[r2SCAN] Lu12Zr10GeSiO42 [Cm]: volume of the unit cell (132 atoms) = 2014 Å³
[PBEsol] Na3OI [Pm-3m]: unit cell volume (Z = 1) = 101.9 Å³